| compound | space group | functional | remark | result |
|---|---|---|---|---|
| YHf₂WRe₅ | C222₁, #20 | DFT-r2SCAN | - | unit-cell volume 1281 Å³; number of atoms in the cell 72 |
| BaNi₂Si₂O₇ | I4/mmm, #139 | DFT-r2SCAN | not the ground state | unit-cell volume 237.9 Å³; number of atoms in the cell 24; volume per atom 9.912 Å³ |
| Cd₂FeHgTe₄ | Pmm2, #25 | HISS | - | unit-cell volume 268.0 Å³; number of formula units Z 1 |
| Si₆Se | Cmcm, #63 | r²SCAN+rVV10 | - | unit-cell volume (Z = 4) 593.0 Å³ |
| Hf₂ZrS₄Te₂ | P3m1, #156 | r²SCAN+D3(BJ) | - | unit-cell volume 225.8 Å³; number of atoms in the cell 9 |
| MoAl₅ | R3̄c, #167 | EAM (force field) | doubtful: it relaxed to a cell whose proportions differ from the given one's by over 8% | unit-cell volume (hexagonal axes) 613.5 Å³; number of formula units Z 6 |
| Tl₂SnAs₂Se₆ | P3̄, #147 | vdW-DF3-opt2 | - | unit-cell volume (Z = 1) 313.7 Å³; volume per atom 28.52 Å³ |
| SnZnS₂ | P3m1, #156 | PBEsol+D3(BJ) | - | unit-cell volume (8 atoms) 172.9 Å³ |
| Y₂CuTe | R3m, #160 | DFT-PBEsol | - | unit-cell volume (hexagonal axes, Z = 3) 308.3 Å³ |
| Ta₂NbMo₆ | C2/m, #12 | PET-OMat-S (machine-learned potential) | - | unit-cell volume 297.3 Å³; number of atoms in the cell 18; volume per atom 16.52 Å³ |
| MgZn₃O₄ | P4̄3m, #215 | DFT-PBEsol | - | unit-cell volume 94.73 Å³; number of atoms in the cell 8 |
| Y₂Sn₃Si | C222₁, #20 | DFT-PBEsol | - | unit-cell volume 609.2 Å³; number of atoms in the cell 24 |